Calculations on Sn3WS2Se6 (P3m1, no. 156) with DFT-LDA (remark: doubtful: it includes the strain energy of another functional's geometry) yield a formation energy from the elements of -0.3 eV atom⁻¹.
With HISS, we obtain for LuRb3Br4Cl2 (P-1, no. 2) an electron effective mass m* of 0.40 m₀.
Calculations on a manganese atom occupying a tin lattice site (Mn_Sn) in SnBe2GeP4 (I-4, no. 82) with r2SCAN with HSE06 band edges yield a ZPL energy for electron capture by the 0 charge state of 1.07 eV.
Calculations on holes in rooseveltite (bismuth orthoarsenate) with HSE06 + spin-orbit coupling yield a thermopower S with 1e+18 carriers/cm³ at room temperature of 723 μV K⁻¹, a thermopower S with 1e+19 carriers/cm³ at room temperature of 524 μV K⁻¹, a thermopower S with 1e+20 carriers/cm³ at room temperature of 327 μV K⁻¹ and a thermopower S with 1e+21 carriers/cm³ at room temperature of 135 μV K⁻¹.
Calculations on a missing carbon atom (V_C) in calcium ethanedioate (CaC2O4) (Pmna, no. 53) (4h position, fractional coordinates 0, 0.43, 0.93, optimal growth conditions for forming this defect) with r2SCAN with HSE06 band edges yield a ΔH_f (E_F = E_VBM + E_g/2) of 3.23 eV.
With r2SCAN meta-GGA, we obtain for Mg14MnZn (P-6m2) an atomic volume of 21 Å³/atom.
With r2SCAN+rVV10, we obtain for Cu2Sb2Se5 (C2/m, no. 12) a plasma frequency of 2.39 eV, a √⟨v_F²⟩ of 3.18 ×10⁵ m/s, a resistivity–mean free path product (ρλ) of 29.3 ×10⁻¹⁶ Ω m², a minimum plasma frequency of 1.70 eV, an ω_p,max of 3.13 eV and a ρλ product along the best axis of 16.9 ×10⁻¹⁶ Ω m².
Calculations on a hydrogen substitutional (H_Si) in c-elemental silicon with r2SCAN with HSE06 band edges yield an emission linewidth at room temperature for electron capture by the +1 charge state of 0.26 eV.